Computed values

## C3H9ISn in P21/m, at 3 GPa
rVV10 results
cell volume per atom: 10.8 Å³/atom

## C9H16O in P31, #144
r2SCAN+rVV10 results
C11: 19.3 GPa
C12: 8.4 GPa
C13: 6.0 GPa
C33: 21.3 GPa
C44: 4.5 GPa
C14: 1.1 GPa

## NbMoO2 in P21/c
r2SCAN results
formation enthalpy: -1.95 eV atom⁻¹

## zinc-blende ZnSe in F-43m, #216, substitutional Pb impurity at the Zn site, 6.25% Pb
HSE06 results
calculated largest gap near EF: 1.620 eV
calculated electronic gap between occupied and empty levels: 1.620 eV
experimental value: ZnSe (F-43m): band gap = 2.7 eV (p-type)

## Mo2STe7W2 in P3m1, #156
HSE06 results
calculated VBM–CBM gap: 0.50 eV

## C32H30Cl4N4O4 in P-1, #2
r2SCAN+rVV10 results
electron effective mass for density of states calculations: 4.3 m₀
Nc at room temperature: 2.2e+20 cm^-3
CB1–CB2 separation: 0.05 eV
mh*: 3.0 m₀
valence-band density-of-states effective mass: 3.4 m₀
300 K effective density of valence-band states NV: 1.6e+20 cm^-3

## Co3Mn2V in Cmmm, #65
r2SCAN results
plasma frequency ωp: 2.47 eV
RMS Fermi velocity: 2.74 ×10⁵ m/s
ρ0λ product: 24.1 ×10⁻¹⁶ Ω m²
lowest plasma frequency ωp: 2.38 eV
highest plasma frequency ωp in any direction: 2.61 eV
ρ × λ (best axis): 21.5 ×10⁻¹⁶ Ω m²

## CdHgSe4Zn2 in P3m1, #156
HSE06 results
remark: without LO-TO splitting
highest-frequency Γ mode without LO–TO splitting: 224 1/cm

## In4Zn in I4/mmm, #139
r2SCAN results
plasma frequency ωp: 9.82 eV
RMS Fermi velocity: 15.3 ×10⁵ m/s
ρ0λ product: 8.09 ×10⁻¹⁶ Ω m²
lowest plasma frequency ωp: 9.57 eV
highest plasma frequency ωp in any direction: 9.94 eV
ρ × λ (best axis): 7.84 ×10⁻¹⁶ Ω m²

## Al2HfPd8 (010) in Immm, #71, 10.3 Å film
HSE06 results
calculated VBM–CBM gap: 0.00 eV

## Pt2ScSi in Cmcm, #63
r2SCAN results
rms vibrational amplitude of scandium along a single axis at T = 298 K: 0.077 angstrom
rms vibrational amplitude of platinum along a single axis at T = 298 K: 0.073 angstrom
rms vibrational amplitude of silicon along a single axis at T = 298 K: 0.070 angstrom

## Ag5MgZn2 in I4/mmm, #139
r2SCAN results
calculated VBM–CBM gap: 0.00 eV